Computed values

## Mn(NH₃)₂I₂ (space group C2/m)
r2SCAN+U+rVV10 results
net magnetization: 0.00 μB per atom

## Fe31RhPd32 (space group I4/mmm)
DFT (r2SCAN) results
net magnetization: 1.73 μB per atom

## ordered Na₁.₅Li₀.₅BiO₃ (space group C2/m)
DFT (r2SCAN) results
net magnetization: 0.00 μB per atom

## La₂BiN (space group P4/nmm)
DFT (r2SCAN) results
net magnetization: 0.00 μB per atom

## SrMnSi (space group P4/nmm), (100) facet, 3.9 Å thick film
PBEsol+SOC results
net magnetization: 0.85 μB per atom

## Ti3Ni4Zn (space group R-3m)
DFT (r2SCAN) results
net magnetization: 0.00 μB per atom

## cobalt phosphoselenide (space group Pbca)
r2SCAN+rVV10 results
net magnetization: 0.00 μB per atom

## YRhTiO₅ (space group Pbam)
r2SCAN+rVV10 results
net magnetization: 0.00 μB per atom

## NaLiFeCl₄ (space group Imma)
r2SCAN+U results
net magnetization: 0.00 μB per atom

## BaAs₂ (space group Pc)
DFT (r2SCAN) results
net magnetization: 0.00 μB per atom

## YMn₉Si₂ (space group I4₁/amd)
DFT (r2SCAN) results
net magnetization: 0.33 μB per atom

## TlMnFeCl₅ (space group P1̄)
r2SCAN+U+rVV10 results
net magnetization: 0.00 μB per atom

## rhombohedral lanthanum ferrite (space group R3̄c), +2.4% biaxial strain parallel to (0001)
DFT-PBEsol results
net magnetization: 0.62 μB per atom
experimental value: unstrained LaFeO3 (orthorhombic perovskite, Pnma): saturation moment per atom = 0.0088 μB (single crystal, in a saturating field, weak ferromagnetic moment of canted antiferromagnet)

## HfVTi₃S₁₀ (space group P3m1)
rev-vdW-DF2 results
net magnetization: 0.07 μB per atom

## Ti₄Ag₉C₃ (space group R3̄m)
DFT-PBEsol results
net magnetization: 0.00 μB per atom

## Mn₃Fe₄V₆O₂₄ (space group P1̄)
r2SCAN+U+rVV10 results
net magnetization: 0.00 μB per atom

## BaMnPuO₆ (space group P3̄1c)
r2SCAN+U results
net magnetization: 0.56 μB per atom

## LiEuYS₃ (space group C2/m)
DFT (r2SCAN) results
net magnetization: 0.00 μB per atom

## Eu3BeO5 (space group Pnma)
DFT (r2SCAN) results
net magnetization: 2.11 μB per atom

## EuLiTeH (space group P4/nmm)
DFT (r2SCAN) results
net magnetization: 1.75 μB per atom

## SrCuAlSi₂S₇ (space group P3₁)
DFT (r2SCAN) results
net magnetization: 0.00 μB per atom

## gamma-ZrNiH₃
DFT (r2SCAN) results
net magnetization: 0.00 μB per atom

## MgCo6GaC2 (space group Fm-3m), +1.5% uniaxial strain along [111]
BEEF-vdW results
net magnetization: 0.11 μB per atom

## MgPd₂F₈ (space group C2/m)
DFT (r2SCAN) results
net magnetization: 0.00 μB per atom